{"compound": "Nb₅Se₄", "space_group": "I4/m, #87", "system": "substitutional W on the Nb site (W_Nb) (12-fold site), sublattice concentration 1/15", "method": "rev-vdW-DF2", "remark": "doubtful: the average over energy may be far from the value at the Fermi level itself, and can even change the other way", "electronic density of states near the Fermi level (within about 0.4 eV) [states/eV per atom]": 0.586}
{"compound": "ordered Sr₀.₅Ca₀.₅RuSi₀.₂₅Ge₀.₇₅", "space_group": "I4mm, #107", "system": "+1.6% biaxial strain parallel to (001)", "method": "GGA-PBEsol", "electronic density of states near the Fermi level (within about 0.4 eV) [states/eV per atom]": 0.422, "energy difference ΔE with respect to the unstrained lattice [meV/atom]": 5.586, "average in-plane normal stress (+ tensile, − compressive) [GPa]": 2.687}